According to DFT (r2SCAN), the 121Sb Mössbauer spectrum of BaLi2SbH in No. 63 has an isomer shift at Sb nuclei (InSb standard) of 1.78 mm/s, an e²qQ for Sb of -3.22 mm/s, a zz component of the Sb electric-field-gradient tensor in its principal axis system of 7.34 ×10²¹ V/m² and a η of the EFG at Sb of 0.04.